Simulation summary

At the r²SCAN level, Co₃Pd₂ in R-3m (no spin) shows a density of states within about 0.4 eV of the Fermi energy of 2.153 states/eV per atom and an energy difference ΔE relative to the calculation started from ferromagnetic (FM) order of 724.9 meV per Co atom. At the HSE level, K2CaNpF8 in I-4m2 shows a computed energy band gap of 4.1 eV. According to GFN1-xTB (tight binding), Cu₂ZnCl₄ in I-42m (remark: without LO-TO splitting) has an ω_max(Γ) of 260 cm⁻¹. According to r²SCAN, LuAl₃O₆ in P2₁2₁2₁ has an E_form of -3.4 eV per atom. According to HSE, vanadium-site Mo in BaZn₃V₂O₈(OH)₂ in R-3m (remark: By its imaginary polar vibration the perfect crystal would distort at 0 K, and these numbers are for the undistorted form) has a (+/0) defect level above the top of the valence band of 3.79 eV and a (+/0) defect level below the bottom of the conduction band of 0.86 eV. At the r²SCAN+rVV10 shifted to the HSE06 gap level, RbLiPb₂Cl₆ in R3 shows a refractive index for 589 nm light polarised normal to the c axis of 1.96 and a c-axis refractive index at 589 nm of 1.95. At the SevenNet-l3i5 (machine-learned potential) level, Mn₂Pb₃Se₂Te₃ in R3m (remark: not the ground state) shows a lowest optical-branch frequency at the BZ center (negative for an imaginary mode) of 29.75 cm⁻¹. According to r²SCAN+rVV10 shifted to the HSE06 gap, Cs₃Sr₂CaCl₉ in P-3m1 has a n∞ of 1.63, a high-frequency dielectric constant of 2.64, a 589 nm refractive index of 1.65, a zero-frequency electronic birefringence Δn(0) of 0.000, a birefringence value (Δn) at λ = 589 nm of 0.000 and an Abbe coefficient of 47. According to r²SCAN, NaTm(SO₄)₂ in P2₁/m has an incompressibility of 42 GPa. At the r²SCAN level, HoNiGe₃ in Cmmm shows a plasma frequency along the a axis of 5.0 eV, a Drude plasma frequency along b of 2.5 eV and a plasma energy along the c axis of 4.7 eV. According to GGA-PBEsol, Rb₃OI in P6₃/mmc has an average volume per atom of 36 Å3/atom. According to r²SCAN shifted to the HSE06 gap, Ba₂BiScTi₂O₉ in Cmmm has a refractive index na at 589 nm of 2.47, a refractive index for 589 nm light polarised parallel to the b-axis of 2.49 and a c-axis refractive index at 589 nm of 2.47.